Ga8Pd3Ba3 (Immm) was studied in r²SCAN, where its interband ε2 at 3 eV equals 13 and its interband ε2 at 5 eV equals 6.0.